Computed values

orthorhombic calcium gallium oxide Ca2Ga2O5 [Ima2]
functional: DFT-HSE06
conventional cell volume (Z = 4): 435.6 Å³

orthorhombic Ti2Zn3Al3 intermetallic [Pmmm]
functional: MACE-MPA-0 (machine-learned potential)
volume of the unit cell: 120.5 Å³
number of formula units Z: 1
volume per atom: 15.07 Å³

trigonal hafnium sulfide Hf2S [P-3m1]
functional: DFT-PBEsol
unit cell volume: 56.35 Å³
number of formula units Z: 1
volume per atom: 18.78 Å³

tetragonal barium beryllium nitride Ba2BeN2 [I4/mmm]
functional: DFT-PBEsol
unit cell volume (Z = 2): 197.9 Å³

monoclinic lead tin selenide Pb2Sn3Se6 [C2/m]
functional: r2SCAN+rVV10
volume of the unit cell (22 atoms): 638.2 Å³

D023 Al3Zr [I4/mmm]
functional: DFT-r2SCAN
unit cell volume: 275.2 Å³
number of atoms in the cell: 16

triclinic ZrTiZn4Al10 intermetallic [P-1]
functional: DFT-PBEsol
unit cell volume: 258.5 Å³
number of atoms in the cell: 16

cubic mercury zinc indium oxide HgZnIn4O8 [F-43m]
functional: DFT-PBE
unit cell volume: 790.3 Å³
number of formula units Z: 4

HfSi [Cmcm]
functional: DFT-r2SCAN
conventional cell volume: 135.0 Å³
number of atoms in the cell: 8

trigonal CdMg7S5Se3 [P3m1]
functional: DFT-r2SCAN
unit cell volume: 388.1 Å³
number of formula units Z: 1
volume per atom: 24.26 Å³

tetragonal Y2Mg2Fe intermetallic [I4/mmm]
functional: DFT-r2SCAN
conventional cell volume: 241.7 Å³
number of formula units Z: 2
volume per atom: 24.17 Å³

orthorhombic MoPtGa intermetallic [Cmmm]
functional: DFT-PBEsol
unit cell volume: 179.9 Å³
number of atoms in the cell: 12

orthorhombic copper cadmium gallium selenide CuCd2GaSe4 [Pmn21]
functional: DFT-r2SCAN
volume of the unit cell (Z = 2): 403.7 Å³

LaZrN2 [R-3m]
functional: DFT-r2SCAN
unit-cell volume (hexagonal axes, 12 atoms): 175.4 Å³

tetragonal Ti3Pd5 intermetallic [P4/mmm]
functional: DFT-PBEsol
cell volume V: 120.2 Å³
number of atoms in the cell: 8

monoclinic barium bismuth tantalum oxide Ba2BiTaO6 [C2/m]
functional: DFT (LDA)
unit cell volume: 305.7 Å³
number of formula units Z: 2

Cs2PbSnBr4Cl2 [I4/mmm]
functional: DFT-PBEsol
volume of the conventional unit cell (Z = 2): 752.2 Å³

rhombohedral W4Ru3 intermetallic [R3m]
functional: DFT-PBEsol
unit cell volume (hexagonal axes, 21 atoms): 314.4 Å³
volume per atom: 14.97 Å³

orthorhombic RbKAuBi intermetallic [Ama2]
functional: r2SCAN+D3(BJ)-ATM
cell volume: 584.6 Å³
number of formula units Z: 4

ZrTiW4 [F-43m]
functional: PET-OMAD-S (machine-learned potential)
unit cell volume: 420.6 Å³
number of formula units Z: 4
volume per atom: 17.52 Å³

tetragonal zirconium silver silicide ZrAgSi2 [P4/nmm]
functional: DFT-PBE
unit-cell volume (Z = 2): 138.0 Å³

orthorhombic V11Ir intermetallic [Immm]
functional: DFT-HSE06
unit cell volume: 312.3 Å³
number of formula units Z: 2
volume per atom: 13.01 Å³

monoclinic cesium strontium zinc selenide Cs2SrZn2Se4 [C2/m]
functional: DFT-HSE06
unit cell volume (18 atoms): 572.1 Å³

cubic gallium antimonide GaSb [Pa-3]
functional: PET-MAD-S 1.6 (machine-learned potential)
volume of the unit cell: 425.8 Å³
number of formula units Z: 8